Calculated properties

CrNbVO$_6$ in P4$_2$nm / r2SCAN + SOC / spin magnetisation 0.49 T
LaMgON in Pmc21 / HSE06 / computed bandgap 2.00 eV
CuSc$_5$Se$_8$ in F-43m / r2SCAN / centroid of the Cu-projected phonon DOS 105 cm^-1 / centroid of the Sc-projected phonon DOS 203 cm^-1 / centroid of the Se-projected phonon DOS 140 cm^-1
CsScP$_2$Se$_4$S$_3$ in C2 / r2SCAN+rVV10 / Cs-site V$_{zz}$ 5.14 ×10²¹ V/m² / electric field gradient asymmetry η at the cesium nucleus 0.66 / magnitude of the Cs quadrupole coupling constant 0.426 MHz / highest Cs NQR frequency 0.087 MHz / Sc-site V$_{zz}$ -0.93 ×10²¹ V/m² / electric field gradient asymmetry η at the scandium nucleus 0.73